Calculated properties

r²SCAN run on orthorhombic perovskite RbNbO3 finished: unit cell volume = 139.0 Å³, number of formula units Z = 2, volume per atom = 13.90 Å³
vdW-DF3-opt2 run on tetragonal ThS2 (space group P4/nmm) finished: unit cell volume (Z = 2) = 135.3 Å³
r2SCAN+rVV10 run on double perovskite La2MgGeO6 finished: unit cell volume (hexagonal axes) = 348.6 Å³, number of formula units Z = 3
r²SCAN run on tetragonal CuTiRuO6 (space group P42nm) finished: unit cell volume = 184.5 Å³, number of formula units Z = 2
r2SCAN+rVV10 run on triclinic CsTl7(TeO3)4 (space group P1) finished: unit cell volume = 502.6 Å³, number of formula units Z = 1, volume per atom = 20.94 Å³
r2SCAN+rVV10 run on tetragonal RuInGa2 (space group P42nm) finished: unit cell volume = 306.4 Å³, number of formula units Z = 4, volume per atom = 19.15 Å³
HSE06 run on tetragonal CaLaNi4As4 (space group P4/mmm) finished: unit cell volume (Z = 1) = 165.8 Å³
r2SCAN-L run on Cd3HgSSe3 (space group Pm) finished: unit cell volume = 228.8 Å³, number of formula units Z = 1
r²SCAN run on TiTaWSb (space group Pmmm) finished: unit cell volume = 138.6 Å³, number of atoms in the cell = 8
r2SCAN+rVV10 run on rhombohedral Rb3Na2AuSb2 (space group R-3m) finished: unit cell volume (hexagonal axes) = 804.5 Å³, number of formula units Z = 3
HSE06 run on cubic RuPtGa2 (space group Fm-3m) finished: unit cell volume (16 atoms) = 222.8 Å³
PBEsol run on SnS2 (space group Fd-3m) finished: unit cell volume = 1112 Å³, number of formula units Z = 16, volume per atom = 23.16 Å³
HSE06+D3 run on ScHSSe (space group Cmc21) finished: unit cell volume (Z = 4) = 350.0 Å³
PBEsol run on orthorhombic Cs6O2ClBr (space group Cmmm) finished: unit cell volume = 714.1 Å³, number of atoms in the cell = 20, volume per atom = 35.71 Å³
PBE run on tetragonal CaMoSiN4 (space group I-4) finished: unit cell volume = 216.3 Å³, number of formula units Z = 2
PBEsol run on Heusler MnCo2Ge finished: unit cell volume = 180.6 Å³, number of formula units Z = 4
r²SCAN run on Na2FeScO4 (space group P2/m) finished: unit cell volume = 88.64 Å³, number of formula units Z = 1, volume per atom = 11.08 Å³
r²SCAN run on monoclinic Hg5ZnS4TeSe (space group Pm) finished: unit cell volume (12 atoms) = 323.3 Å³
r²SCAN run on rhombohedral CaCNP (space group R3m) finished: unit cell volume (hexagonal axes, Z = 3) = 239.4 Å³
r²SCAN run on tetragonal Na2CuPS4 (space group I-4) finished: unit cell volume (16 atoms) = 334.7 Å³
r²SCAN run on cubic Ba2GdPaO6 (space group Fm-3m) finished: unit cell volume (40 atoms) = 696.0 Å³, volume per atom = 17.40 Å³
r²SCAN run on rhombohedral Ba2Pt6SiP (space group R-3m) finished: unit cell volume (hexagonal axes, 30 atoms) = 615.3 Å³, volume per atom = 20.51 Å³
r²SCAN run on BaCo2Al9 (space group P6/mmm) finished: unit cell volume = 212.3 Å³, number of formula units Z = 1
LDA run on tetragonal WSi (space group P4/nmm) finished: unit cell volume = 54.71 Å³, number of formula units Z = 2